Calculated properties

* MgCu4Si2 in R-3m: r2SCAN states at the Fermi level per eV per atom of its element (Cu 3d) 0.13, states at the Fermi level per eV per atom of its element (Si 3p) 0.59
* Mn1 Pt2 Se6 in C2/m, isolated sheet, 2-layer: rVV10 cleavage energy 0.44 J/m²